- hexagonal perovskite Ba₃Cr₂WO₉: r²SCAN+U phonon contribution to the entropy (T = 50 K) 22 J/(mol K), phonon contribution to the entropy (T = 100 K) 86 J/(mol K), phonon contribution to the entropy (T = 200 K) 213 J/(mol K), phonon contribution to the entropy (T = 298 K) 320 J/(mol K), phonon contribution to the entropy (T = 600 K) 549 J/(mol K), phonon contribution to the entropy (T = 1000 K) 732 J/(mol K)
- K₂MnTe₂ [Ibam]: r²SCAN+rVV10 phonon contribution to the entropy (T = 50 K) 42.0 J/(mol K), phonon contribution to the entropy (T = 100 K) 100.0 J/(mol K), phonon contribution to the entropy (T = 200 K) 176.5 J/(mol K), phonon contribution to the entropy (T = 298 K) 224.5 J/(mol K), phonon contribution to the entropy (T = 600 K) 310.5 J/(mol K), phonon contribution to the entropy (T = 1000 K) 374.0 J/(mol K)
- ZrNBr [R-3m]: r²SCAN+rVV10 phonon contribution to the entropy (T = 50 K) 5.7 J/(mol K), phonon contribution to the entropy (T = 100 K) 21.9 J/(mol K), phonon contribution to the entropy (T = 200 K) 51.3 J/(mol K), phonon contribution to the entropy (T = 298 K) 74.1 J/(mol K), phonon contribution to the entropy (T = 600 K) 120.6 J/(mol K), phonon contribution to the entropy (T = 1000 K) 157.5 J/(mol K)
- Gd2ZrO5 [Cmcm]: DFT-r2SCAN phonon contribution to the entropy (T = 50 K) 12.8 J/(mol K), phonon contribution to the entropy (T = 100 K) 46.4 J/(mol K), phonon contribution to the entropy (T = 200 K) 117.6 J/(mol K), phonon contribution to the entropy (T = 298 K) 176.8 J/(mol K), phonon contribution to the entropy (T = 600 K) 300.0 J/(mol K), phonon contribution to the entropy (T = 1000 K) 398.4 J/(mol K)
- Ca₃As₂P [P-62m]: r²SCAN+rVV10 phonon contribution to the entropy (T = 50 K) 14.4 J/(mol K), phonon contribution to the entropy (T = 100 K) 57.6 J/(mol K), phonon contribution to the entropy (T = 200 K) 135.0 J/(mol K), phonon contribution to the entropy (T = 298 K) 189.0 J/(mol K), phonon contribution to the entropy (T = 600 K) 289.8 J/(mol K), phonon contribution to the entropy (T = 1000 K) 365.4 J/(mol K)
- Na(C₂H₅O₂N)(NO₃) [Cc]: DFT-r2SCAN phonon contribution to the entropy (T = 50 K) 36 J/(mol K), phonon contribution to the entropy (T = 100 K) 90 J/(mol K), phonon contribution to the entropy (T = 200 K) 174 J/(mol K), phonon contribution to the entropy (T = 298 K) 237 J/(mol K), phonon contribution to the entropy (T = 600 K) 386 J/(mol K), phonon contribution to the entropy (T = 1000 K) 526 J/(mol K)
- Ba₉Ge₄O [I4/m]: DFT-r2SCAN phonon contribution to the entropy (T = 50 K) 158 J/(mol K), phonon contribution to the entropy (T = 100 K) 339 J/(mol K), phonon contribution to the entropy (T = 200 K) 561 J/(mol K), phonon contribution to the entropy (T = 298 K) 696 J/(mol K), phonon contribution to the entropy (T = 600 K) 938 J/(mol K), phonon contribution to the entropy (T = 1000 K) 1116 J/(mol K)
- MnTeSe₄ [C2/m]: r²SCAN+rVV10 phonon contribution to the entropy (T = 50 K) 32.4 J/(mol K), phonon contribution to the entropy (T = 100 K) 90.6 J/(mol K), phonon contribution to the entropy (T = 200 K) 177.0 J/(mol K), phonon contribution to the entropy (T = 298 K) 233.4 J/(mol K), phonon contribution to the entropy (T = 600 K) 335.4 J/(mol K), phonon contribution to the entropy (T = 1000 K) 411.6 J/(mol K)